Computed values

| formula | space group | functional | plasma frequency [eV] | √⟨v_F²⟩ [×10⁵ m/s] | bulk resistivity × electron mean free path [×10⁻¹⁶ Ω m²] | minimum plasma energy ħω_p [eV] | maximum plasma frequency [eV] | ρλ product along the best axis [×10⁻¹⁶ Ω m²] |
|---|---|---|---|---|---|---|---|---|
| Hf₄MgSe₈ | C2/m | r2SCAN meta-GGA | 3.13 | 5.22 | 27.0 | 0.80 | 3.83 | 17.9 |